First-principles data

crystal, space group, method, result
BaCuAgGeS3Se, P1, PET-OMat-S (machine-learned potential), unit cell volume 198.0 Å³; number of formula units Z 1
PbBiO₂Cl, Cmcm, PBEsol, unit cell volume 384.5 Å³; number of atoms in the cell 20
Zr₃MoPt₂Si₃, Amm2, HSEsol, unit cell volume (Z = 2) 289.1 Å³; volume per atom 16.06 Å³
MoP₂, Cmc2₁, PET-OMAD-S (machine-learned potential), unit cell volume 172.2 Å³; number of formula units Z 4; volume per atom 14.35 Å³
Zr3C2N, I4/mmm, r2SCAN-L, unit cell volume (12 atoms) 153.0 Å³
NaSn₂As₂, R-3m, r2SCAN, "unit cell volume (hexagonal axes, 15 atoms) 388.4 Å³; volume per atom 25.90 Å³"
PdSe, P42/m, PBEsol, unit cell volume 311.5 Å³; number of atoms in the cell 16; volume per atom 19.47 Å³
Th₃P₂N₂, R-3m, r2SCAN, "unit cell volume (hexagonal axes, Z = 3) 463.3 Å³; volume per atom 22.06 Å³"